Formula; Space group; Case; Method; Remark; Result
LaMgSi2; I41/amd, #141; -; r²SCAN; -; "slope of ω(P) for the highest-energy phonon 6.8 cm-1/GPa; −d ln ω_max/d ln V 1.11; minimum mode Grüneisen parameter for frequencies at or above 50 cm-1 1.06; bulk modulus B 74 GPa"
Co(H2PO4)2·2H2O; P21/c; -; r2SCAN+U+rVV10; -; "elastic constant C11 77.6 GPa; elastic constant C12 42.2 GPa; elastic constant C13 31.6 GPa; elastic constant C22 105 GPa; elastic constant C23 50.0 GPa; elastic constant C33 93.1 GPa"
Ti2Pt2GeSi; Pm, #6; -; r²SCAN; -; "hole mass along the b-axis 1.1 m_0; mh* (2° from a) 1.2 m_0; effective mass of holes at 2° to the ab-plane normal 1.3 m_0"
RbK2AlP2; Ibam, #72; -; r2SCAN+rVV10; -; E_form -0.6 eV per atom
TiGeSe3; Pnma; -; r2SCAN+rVV10; -; VBM-referenced center of mass of the occupied Se 4p partial DOS -3.04 eV
GdPSe2S2; P-1, #2; -; r2SCAN+rVV10 shifted to the HSE06 gap; -; "refractive index at 589 nm at 24° to the c axis 2.49; 589 nm refractive index along an indicatrix axis inclined at 28° to b 2.61; 589 nm refractive index along an indicatrix axis inclined at 14° to a 2.69"
LaMg2NiAl; P4/mmm; -; r²SCAN; -; B0 62 GPa
La3OS2; P-3m1; -; r²SCAN; -; "volume-normalised absorption cross-section of a small spherical particle in water over 400–700 nm 46 μm²/μm³; volume-normalised absorption cross-section of a small spherical particle in water over 700–1350 nm 8.0 μm²/μm³"
C4H5ErN2O7S; P21/c, #14; -; r2SCAN+rVV10; 4f levels left out; "E_exfol 56.0 meV Å⁻²; exfoliation energy 53 meV/atom; exfoliation energy E_exf with the layer frozen at its bulk geometry 69.3 meV Å⁻²; monolayer ionization potential 4.49 eV; geometric thickness of one layer (without vdW radii) 12.67 Å"
C7H4N2O2S2; P21/c; -; HSE; -; "calculated smallest direct gap 3.00 eV; calculated band gap with SOC 2.94 eV"
RbGaBr4; Pnma, #62; -; r2SCAN+rVV10; -; "E above hull 11 meV/atom; crystal binding energy relative to isolated atoms 2.99 eV per atom; mass density 3.77 g/cm³"
KH3Cl4; R-3c; -; r²SCAN; -; CBM effective mass 0.47 m_0
Sr2HfO4; Pbam; +3% biaxial strain in the (001) plane; GGA-PBEsol; -; "energy difference ΔE with respect to the unstrained lattice 19.09 meV/atom; average in-plane stress (σxx + σyy)/2 (tensile > 0) 6.673 GPa"
Yb3Co2H12; P-3m1, #164; -; r²SCAN; -; "μ_0M_s 0.002 T; spin polarization at EF -84 %"
LaRh2GaP; P4/nmm, #129; -; r²SCAN; -; "imaginary part of the interband dielectric function at 0.5 eV 78; imaginary part of the interband dielectric function at 0.75 eV 38; imaginary part of the interband dielectric function at 1 eV 17; imaginary part of the interband dielectric function at 1.25 eV 16; imaginary part of the interband dielectric function at 1.5 eV 18; imaginary part of the interband dielectric function at 2 eV 13"
Yb3Cu4Ge4; Immm, #71; -; r²SCAN; -; volume 17 Å^3/atom
TiNi9Zn2; P4/mmm, #123; -; r²SCAN; -; "shortest Ni–Ni bond length 2.49 Å; first-neighbor distance r(Ni–Zn) 2.49 Å; first-neighbor distance r(Ti–Ni) 2.51 Å"
Y2HgS4; Fd-3m, #227; -; r2SCAN+rVV10; -; CBM effective mass 0.16 m_0
MnSc2NpO8; Cmmm; -; r²SCAN; -; calculated energy band gap 1.5 eV
VAuGa; P21/m, #11; -; r²SCAN; -; "n(Ga 4p) per atom summed over filled states 2.5; centroid of the occupied Ga 4p PDOS (EF = 0) -3.78 eV"
scheelite-type EuMoO4; -; -; r²SCAN; without LO-TO splitting; highest-frequency Γ mode without LO–TO splitting 794 cm⁻¹
NbRu4Al3; P4/mmm, #123; -; GGA-PBEsol; -; lowest ω_opt(Γ) (< 0 if imaginary) 147.3 cm⁻¹
4H-SiC; -; fluorine–fluorine complex (F_i–F_i); HSE; -; "(2-/0) thermodynamic transition level above the valence band edge 2.01 eV; (2-/0) thermodynamic transition level below the conduction band edge 1.13 eV"
Ir6Zn3ZrAl2; Immm, #71; (100) plane strained biaxially by -0.75%; r²SCAN; -; "electronic density of states near the Fermi level (within about 0.4 eV) 0.216 states/eV per atom; energy difference ΔE with respect to the unstrained lattice 2.134 meV/atom; average in-plane stress (σxx + σyy)/2 (tensile > 0) -3.330 GPa"